Computed values

L12 FeNi3 (221) surface (Pm-3m, No. 221)
functional: r2SCAN meta-GGA
surface energy: 2.52 J/m2